At the r2SCAN level, tetragonal NdTh4As5 [I4/m] shows a r2SCAN-calculated λ × mean-squared phonon energy of 71 meV² and an ω_log (r2SCAN) of 13.4 meV.